## Ni2CN (space group P4/mmm)
DFT (LDA) results
unit cell volume (4 atoms): 31.69 Å³